Simulation summary

La4NS3Cl3 [P63mc], at 300 K / r2SCAN meta-GGA / frequency below which heat is carried in 100 nm grains (50%) 39 cm-1 / frequency below which heat is carried in 100 nm grains (90%) 245 cm-1
ilmenite silver antimonate [R-3, rhombohedral] / r2SCAN meta-GGA / energy above hull 19 meV/atom / cohesive energy 3.92 eV/atom / density 6.67 g/cm³ / formation energy with spin-orbit coupling -1.122 eV/atom
Au5Al [C2/m, monoclinic] / r2SCAN meta-GGA / elastic constant (C46) 1.1 GPa
La2MnN4 [Pnma] / r2SCAN meta-GGA / field gradient Vzz (Mn) 2.46 ×10²¹ V/m² / field gradient's asymmetry (Mn) 0.17 / quadrupole coupling size (Mn) 19.6 MHz / highest NQR line (Mn) 5.86 MHz
Ba3Sn2As4 [C2/c, monoclinic] / r2SCAN+rVV10 / electron density of states mass 0.78 m_e / effective density of conduction states at 300 K 1.7e+19 per cm³ / distance to the next conduction band 0.57 eV / hole mass 1.1 m_e / hole density of states mass 2.0 m_e / effective density of valence states at 300 K 7.1e+19 per cm³
K2HOBr [P21/m, monoclinic], (100) face, 12.6 Å film / PBE0@PBE / surface ionization energy 6.23 eV
HfAg [P4/nmm] / r2SCAN meta-GGA / electrons per atom (filled shells, Hf 5d) 3.1 / band centre from the Fermi level (filled shells, Hf 5d) -1.81 eV / electrons per atom (filled shells, Ag 4d) 9.7 / band centre from the Fermi level (filled shells, Ag 4d) -5.49 eV
monocalcium aluminate [P21/m, monoclinic] / r2SCAN meta-GGA / band gap's slope at 300 K (by thermal expansion) -0.07 meV/K / band gap's zero point shift (by thermal expansion) -19 meV / band gap's shift at 300 K (by thermal expansion) -30 meV